compound; space group; measured; theory; result
monoclinic AlCoSi; P2_1/m; -; DFT (r2SCAN); "G 87.6 GPa; E-modulus 221 GPa; Poisson ratio (ν) 0.26; density ρ 4.71 g cm⁻³; bulk modulus B 151 GPa; universal anisotropy factor AU 0.33"
rhombohedral As2Ba2O8Sr; R-3m; -; DFT (r2SCAN); "G 37 GPa; E-modulus 97 GPa"
Fe4NiIrSi2; P-4m2; -; DFT (r2SCAN); "G 89.4 GPa; E-modulus 237 GPa; Poisson ratio (ν) 0.33; density ρ 9.42 g cm⁻³; bulk modulus B 226 GPa; universal anisotropy factor AU 1.3"
tetragonal Au4KY2; I4/mmm; -; DFT (r2SCAN); "G 23 GPa; E-modulus 59 GPa"
tetragonal Al15Ga4Zn; P4/mmm; -; DFT (r2SCAN); "G 28.2 GPa; E-modulus 76.2 GPa; Poisson ratio (ν) 0.35; density ρ 3.88 g cm⁻³; bulk modulus B 83.7 GPa; universal anisotropy factor AU 0.03"
cubic BiOSr3; Pm-3m; -; r2SCAN+rVV10; "G 24 GPa; E-modulus 62 GPa"
Ca2MnRh4As3; P-4m2; -; DFT (r2SCAN); "G 44.4 GPa; E-modulus 120 GPa; Poisson ratio (ν) 0.35; density ρ 7.28 g cm⁻³; bulk modulus B 129 GPa; universal anisotropy factor AU 0.18"
monoclinic Au2Ba3Rh2; C2/m; -; DFT (r2SCAN); "G 17.5 GPa; E-modulus 45.9 GPa; Poisson ratio (ν) 0.31; density ρ 8.00 g cm⁻³; bulk modulus B 39.8 GPa; universal anisotropy factor AU 0.37"
tetragonal RhSc2Zr; P4/mmm; -; DFT (r2SCAN); "G 34.5 GPa; E-modulus 92.4 GPa; Poisson ratio (ν) 0.34; density ρ 5.84 g cm⁻³; bulk modulus B 95.6 GPa; universal anisotropy factor AU 0.68"
Cu2ZnSnTe2S2; C2; -; r2SCAN+rVV10; "G 27 GPa; E-modulus 72 GPa"
Ti4Co7Ge6; Im-3m; -; DFT (r2SCAN); "G 107 GPa; E-modulus 267 GPa; Poisson ratio (ν) 0.24; density ρ 7.83 g cm⁻³; bulk modulus B 174 GPa; universal anisotropy factor AU 0.01"
monoclinic S8Si2SrY2; Cc; -; DFT (r2SCAN); "G 14.5 GPa; E-modulus 39.4 GPa; Poisson ratio (ν) 0.35; density ρ 3.20 g cm⁻³; bulk modulus B 43.9 GPa; universal anisotropy factor AU 1.4"
hexagonal GeO2; -; GeO2 (amorphous, vitreous): shear modulus = 18.1 GPa (298 K), Young's modulus = 43.3 GPa (298 K); r2SCAN+rVV10; "G 27 GPa; E-modulus 67 GPa"
monoclinic C2H8N8O6Sr; C2/c; -; r2SCAN+rVV10; "G 10.6 GPa; E-modulus 29.0 GPa; Poisson ratio (ν) 0.37; density ρ 2.22 g cm⁻³; bulk modulus B 33.2 GPa; universal anisotropy factor AU 2.1"
tetragonal P3Pt7ScSr2; I-4m2; -; DFT (r2SCAN); "G 61.2 GPa; E-modulus 162 GPa; Poisson ratio (ν) 0.32; density ρ 12.1 g cm⁻³; bulk modulus B 153 GPa; universal anisotropy factor AU 0.24"
orthorhombic Co2CrIr; Cmcm; -; DFT (r2SCAN); "G 121 GPa; E-modulus 300 GPa; Poisson ratio (ν) 0.24; density ρ 12.4 g cm⁻³; bulk modulus B 191 GPa; universal anisotropy factor AU 0.12"